| Compound | Space group | Theory | E$_{hull}$ [meV atom⁻¹] | Density of states at the Fermi energy [per eV per atom] | Band-structure Sommerfeld coefficient γ$_{band}$ [mJ/(mol K²)] | Mass density [g/cm^3] |
|---|---|---|---|---|---|---|
| AgMn4O8 | I4/m | r2SCAN+U | 0.0 | 0.34 | 10.3 | 5.47 |